DFT results

Q: What does HSE06 with spin–orbit coupling give for the junction between InAs and In0.6875Ga0.3125As0.6875P0.3125, pseudomorphic on In0.8125Al0.1875As(001)?
A: The electron barrier from the first layer into the second is 0.178 eV, the hole barrier from the first layer into the second is 0.080 eV, the calculated first layer's gap is 0.313 eV and the calculated second layer's gap is 0.571 eV.

Q: What does HSE06 with spin–orbit coupling give for the junction between Ge1−xSnx (x = 0.09375) and Si1−xGex (x = 0.625), pseudomorphic on Ge(001)?
A: The electron barrier from the first layer into the second is -0.160 eV, the hole barrier from the first layer into the second is 0.420 eV, the calculated first layer's gap is 0.459 eV and the calculated second layer's gap is 0.719 eV.